compound, space group, system, expt., functional, result
Ga₁₀NiLa₂(116), I4/mmm, "top layer Ga, then 3 Ga", -, r2SCAN meta-GGA, surface energy γ 0.9 J/m²
full-Heusler SnTiCo₂, -, -, "saturation moment per atom = 0.5 μB (low temperature compared to Tc, SQUID magnetometry)", r2SCAN + SOC, spin magnetisation 0.42 T